DFT results

NaPdAg in F-43m was studied in HSE06 with spin-orbit coupling, where its bandgap calculated using HSE06 with SOC equals 0.00 eV, its signed inversion gap at the HSE06 level (positive if normal, negative if inverted) equals -0.09 eV and its topological energy gap from the HSE06 hybrid functional equals 0.00 eV.
K2AuSb in P63/mmc was studied in HSE06 with spin-orbit coupling, where its bandgap calculated using HSE06 with SOC equals 0.14 eV and its topological energy gap from the HSE06 hybrid functional equals 0.14 eV.
CaScSbTe in P4/mmm was studied in HSE06 with spin-orbit coupling, where its bandgap calculated using HSE06 with SOC equals 0.00 eV, its signed inversion gap at the HSE06 level (positive if normal, negative if inverted) equals -0.33 eV and its topological energy gap from the HSE06 hybrid functional equals 0.00 eV.
Y4Ge3 in I-43d was studied in HSE06 with spin-orbit coupling, where its bandgap calculated using HSE06 with SOC equals 0.00 eV.
CaPb2Po3 in P-3m1 was studied in HSE06 with spin-orbit coupling, where its bandgap calculated using HSE06 with SOC equals 0.17 eV, its signed inversion gap at the HSE06 level (positive if normal, negative if inverted) equals -0.19 eV and its topological energy gap from the HSE06 hybrid functional equals 0.17 eV.
Within HSE06 with spin-orbit coupling, BiAs in Fm-3m is found to have a bandgap calculated using HSE06 with SOC of 0.12 eV and a topological energy gap from the HSE06 hybrid functional of 0.12 eV.
Within HSE06 with spin-orbit coupling, NaAg2Bi in P6/mmm is found to have a bandgap calculated using HSE06 with SOC of 0.30 eV.
BiInTe2 in R-3m was studied in HSE06 with spin-orbit coupling, where its bandgap calculated using HSE06 with SOC equals 0.15 eV, its signed inversion gap at the HSE06 level (positive if normal, negative if inverted) equals 0.65 eV and its topological energy gap from the HSE06 hybrid functional equals 0.00 eV.